Computed values

| compound | space group | theory | density (RPA) [g/cm^3] |
|---|---|---|---|
| FeCoSi2 | P21 | derived from the RPA on the volume (on r2SCAN's orbitals) | 6.46 |